At the DFT (r2SCAN) level, RbAgCaH4 [I4mm] (on the lattice of RbKCaH4) (remark: without LO-TO splitting) shows a highest zone-center phonon frequency of 1463 cm-1.

According to DFT (r2SCAN), BaAgAl3 [I4mm, no. 107] (remark: without LO-TO splitting) has a highest zone-center phonon frequency of 284 cm-1.

According to DFT (PBEsol), Pb2Mg2SeSTe2 [Pm, no. 6] (remark: without LO-TO splitting) has a highest zone-center phonon frequency of 241 cm-1.

At the DFT (r2SCAN) level, Ga2Al2GeO8 [C2/m, no. 12] (remark: without LO-TO splitting) shows a highest zone-center phonon frequency of 888 cm-1.